Computed values

With DFT (r2SCAN), we obtain for ScPdAg (space group Cmcm) a mean density of states in a window of roughly ±0.4 eV centred on E_F of 0.457 states/eV per atom.
With DFT (r2SCAN), we obtain for Cu3TaTe2S2 (space group Cmm2) a position of the strongest infrared absorption band of 402 cm-1, a band strength A of the most intense IR absorption of 164 km/mol, a total integrated IR intensity of 329 km/mol and an ω_LO,max of 413 cm-1.
Calculations on CdGaAsSe (space group R3m) with DFT (PBEsol) yield a G_Hill of 26.71 GPa, a Hill Young's modulus E_H of 69.78 GPa, an elastic constant C11 of 96.95 GPa, an elastic constant C12 of 38.53 GPa, an elastic constant C13 of 37.69 GPa and an elastic constant C33 of 119.9 GPa.
Calculations on Mo(100) with a ferroelectric orthorhombic HfO2(100) overlayer with r²SCAN+rVV10 (remark: an idealized interface; this method failed its lab check) yield a high-frequency (clamped-ion) inverse interface capacitance of -0.9 m²/F and an interface contribution to EOT (frozen ions) of -0.3 Å.
With DFT (r2SCAN), we obtain for the PdSn4 (001) surface (space group Ccce) (terminated by 2 Sn over Pd) a vacuum work function of 4.37 eV.
Calculations on Rb4AuHBr2 (space group P2/m) with r²SCAN+rVV10 yield an average Bader volume of Rb of 30.7 Å3, an average Bader volume of Au of 49.9 Å3, an average Bader volume of H of 28.3 Å3 and an average Bader volume of Br of 48.3 Å3.
With r²SCAN+rVV10, we obtain for Sb2B3N3TeBr (space group P321) a ΔE_f of -0.93 eV/atom.
Calculations on Mg3IrAl3Ge2 (space group P-62m) with DFT (r2SCAN) yield a Fermi-level DOS including spin-orbit effects of 0.41 per eV per atom.
With r²SCAN+rVV10, we obtain for YScIn2Te4 (space group P2/m) a L* value of 71, an a* of -1, a yellowness (b*) of -4 and a C*_ab of 4.
With DFT (r2SCAN), we obtain for ZrTaSi2As2 (space group P4mm) a L* value of 74, an a* of 0.00, a yellowness (b*) of -5 and a C*_ab of 5.
With r²SCAN+rVV10, we obtain for PtTeI2 (space group P21/m) a Pt–Te nearest-neighbor distance of 2.60 Å, a Pt–I nearest-neighbor distance of 2.76 Å and a Te–I nearest-neighbor distance of 3.17 Å.
Calculations on a 2D sheet of PdP2S6 (space group C2) (1 ML) with r²SCAN+D3(BJ) yield a cleavage energy E_cl of 0.30 J m-2.
With DFT (r2SCAN), we obtain for TaNi5Zn2 (space group I4/mmm) a ⟨ε_2^inter⟩ (800–2500 nm) of 34.
With DFT (r2SCAN), we obtain for YAuZn (space group P63/mmc) a zz component of the Y electric-field-gradient tensor in its principal axis system of -1.83 ×10²¹ V/m², a quadrupole asymmetry parameter for yttrium of 0.00, a zz component of the Zn electric-field-gradient tensor in its principal axis system of 11.4 ×10²¹ V/m², a quadrupole asymmetry parameter for zinc of 0.00, an abs(C_Q) for Zn of 33.7 MHz and a maximum zinc nuclear quadrupole resonance (NQR) frequency of 10.1 MHz.
With rev-vdW-DF2, we obtain for ZrMoSeTe3 (space group P3m1) a calculated VBM–CBM gap of 0.00 eV.
With r²SCAN+rVV10, we obtain for EuYbH2I2 (space group P4mm) a net magnetic moment of the monolayer of 7 μB per formula unit, a monolayer thickness between outermost atomic centers of 5.68 Å, a monolayer strain on release from the crystal of -0.5 %, a bulk layer spacing d of 8.68 Å and a closest atomic contact between neighboring layers of 4.21 Å.